With r2SCAN meta-GGA, we obtain for Fe6NiGaN2 (Fm-3m) a total spin moment per formula unit of 15.39 μB. With r2SCAN meta-GGA, we obtain for Zn2GaO2(BO3) (Pbam) a total spin moment of 0.00 μB/formula unit. Calculations on Li4Mn5Fe3O16 (Cm) with PBE+U (remark: another spin order may be lower) yield a magnetic moment of 31.00 μB per formula unit. With r2SCAN meta-GGA, we obtain for LiSrPd (P-6m2) a total magnetic moment per formula unit of 0.00 μB. Calculations on Bi4NiNb6Te10 (I-43m) with r2SCAN+rVV10 yield a total magnetic moment of 0.00 μB/formula unit. Calculations on Sc15ZrMo8O48 (P1) with r2SCAN meta-GGA (remark: the magnetic order is undecided) yield a magnetic moment per formula unit of 1.00 μB. Calculations on CsNiF3 (caesium nickel fluoride) (Pm-3m) with LAK yield a net magnetic moment of 0.00 μB/formula unit. Calculations on Li2NiO2 (P-3m1) with r2SCAN+U yield a total magnetic moment of 0.00 μB per formula unit. Calculations on Ta4BeB7 (C2) with r2SCAN meta-GGA yield a total magnetic moment of 0.00 μB per formula unit. With HSE06 hybrid DFT, we obtain for DyPdBi (F-43m) (remark: not the ground state) a magnetic moment of 4.97 μB per formula unit. With r2SCANh, we obtain for AgTeO3 (R3) a net moment per formula unit of 0.00 μB. Calculations on NaNpCO5 (Pmn21) with HSE06 hybrid DFT yield a magnetic moment of 2.0 μB/formula unit. With r2SCAN meta-GGA, we obtain for Na6MnN3 (P6_3/mcm) a total magnetic moment of 0.00 μB per formula unit. Calculations on NaBeSb (P213) with r2SCAN meta-GGA yield a total magnetic moment per formula unit of 0.00 μB. With r2SCAN meta-GGA, we obtain for Ti13O15 (Pm-3n) a total spin moment per formula unit of 0.00 μB. With DFT (PBE), we obtain for Gd3ZnAl (P42nm) a total magnetic moment of 23.38 μB per formula unit. With HSE06 hybrid DFT, we obtain for Tm2Pd2In (P4/mbm) (remark: other calculations of this phase find no net moment) a total magnetization per formula unit of 4.06 Bohr magnetons. Calculations on BaSr2Ca9 (P4/mmm) with r2SCAN meta-GGA yield a net moment per formula unit of 1.63 μB. Calculations on MnFe6Pd (P4/mmm) with DFT (PBE) (remark: another spin order may be lower) yield a magnetic moment of 18.13 μB per formula unit. With r2SCAN meta-GGA, we obtain for La2PtGe2 (I4_1md) a total magnetic moment per formula unit of 0.26 μB. Calculations on CaSrCrSnO6 (F-43m) with DFT (PBEsol) (remark: another spin order may be lower) yield a net magnetic moment of 2.0 μB/formula unit. With r2SCAN meta-GGA, we obtain for Mn2CrSe3 (P6_3/mcm) a total spin moment per formula unit of 4.00 μB. With WC, we obtain for MnPd2Ni6 (C2/m) (remark: another spin order may be lower) a net moment per formula unit of 7.94 μB. With r2SCAN meta-GGA, we obtain for Co2HfSi (P63/mmc) a magnetic moment of 0.00 μB per formula unit. Calculations on wolframite-type nickel(II) molybdate (P2/c) with LDA+U (remark: other calculations of this phase find no net moment) yield a total magnetization per formula unit of 2.00 Bohr magnetons. Calculations on haydeeite (Cu3Mg(OH)6Cl2) with HSE06+D3 yield a magnetic moment per formula unit of 3.00 μB. Calculations on Mn2CuBe7Al2 (R-3m) with r2SCAN meta-GGA yield a magnetic moment of 0.00 μB/formula unit. Calculations on LaNdSe3 (Pnma) with r2SCAN+rVV10 (remark: 4f moments left out) yield a total magnetic moment of 0.00 μB/formula unit. With r2SCAN meta-GGA, we obtain for Li5Sr (P6/mmm) a total magnetization per formula unit of 0.00 Bohr magnetons. With BLYP, we obtain for ScMn2P2 (I4/mmm) (remark: other calculations of this phase find no net moment) a total magnetic moment of 1.60 μB per formula unit. Calculations on KZr2N3 (P-3m1) with r2SCAN meta-GGA yield a total magnetic moment per formula unit of 0.00 μB. With LAK, we obtain for Co4NiGe (P-6m2) (remark: another spin order may be lower) a net moment per formula unit of 7.45 μB.